PBE predicts that SrMgCuBi2 (P3m1) has a unit cell volume of 150.1 Å³, a number of formula units Z of 1 and a volume per atom of 30.02 Å³.
r²SCANh predicts that BaSnO2 (Pbcm) has a unit cell volume (Z = 4) of 319.0 Å³.
PET-OMAD-S (machine-learned potential) gives LuLiSn2 (P4/nmm) a unit cell volume (Z = 2) of 177.8 Å³.
revTPSS predicts that Ta2HfW5 (P-4m2) has a unit cell volume (Z = 1) of 133.1 Å³.
PBEsol gives AuPd3 (I4/mmm) a unit cell volume (Z = 2) of 121.0 Å³.
r2SCAN gives Tb3CuSiS7 (P6_3) a unit cell volume (24 atoms) of 484.3 Å³ and a volume per atom of 20.18 Å³.
r²SCAN+U gives Fe3W3O8 (C2) a unit cell volume (Z = 4) of 647.9 Å³.
SevenNet-l3i5 (machine-learned potential) gives TiCrSb2 (P-3m1) a unit cell volume of 83.16 Å³ and a number of atoms in the cell of 4.
r²SCAN+rVV10 gives Li2IBr (Pna2_1) a unit cell volume of 449.9 Å³ and a number of formula units Z of 4.
PBE gives Hf2Ti2CN (Pm) a unit cell volume (Z = 1) of 86.57 Å³.
r²SCAN+rVV10 gives Ra5PS3 (Cm) a unit cell volume of 729.5 Å³, a number of atoms in the cell of 18 and a volume per atom of 40.53 Å³.
r2SCAN gives HfZrBiAs (P-6m2) a unit cell volume of 182.2 Å³ and a number of formula units Z of 2.
PET-OMAD-S (machine-learned potential) gives B4PSb3 (R3m) a unit cell volume (hexagonal axes, Z = 3) of 388.2 Å³ and a volume per atom of 16.17 Å³.
MACE-MPA-0 (machine-learned potential) predicts that NiAs-type NiTe (P6_3/mmc) has a unit cell volume (4 atoms) of 74.96 Å³.
PET-OMAD-S (machine-learned potential) gives CaYPtGa (Amm2) a unit cell volume of 182.2 Å³ and a number of formula units Z of 2.
PBE gives BaTh2IrPt2 (Cmcm) a unit cell volume of 633.4 Å³ and a number of atoms in the cell of 24.
r²SCAN+rVV10 gives SiO2 (I4/m) a unit cell volume of 1055 Å³ and a number of atoms in the cell of 72.
PBEsol gives CsRbInGaO4 (I-4) a unit cell volume of 293.9 Å³ and a number of formula units Z of 2.
r2SCAN gives NiRh6Ir2 (P-1) a unit cell volume (9 atoms) of 122.3 Å³.
PBE predicts that Zr2TiW3 (Cmcm) has a unit cell volume of 447.6 Å³, a number of formula units Z of 4 and a volume per atom of 18.65 Å³.
r2SCAN gives Dy3Cd5 (Cmmm) a unit cell volume (Z = 2) of 391.2 Å³ and a volume per atom of 24.45 Å³.
LDA gives AgGaS2 (P-4m2) a unit cell volume of 81.70 Å³ and a number of formula units Z of 1.
HSEsol gives RbPb26Se26F (Cm) a unit cell volume of 3077 Å³ and a number of formula units Z of 2.
PBE gives W2CuAl5 (P4/mmm) a unit cell volume (8 atoms) of 118.3 Å³.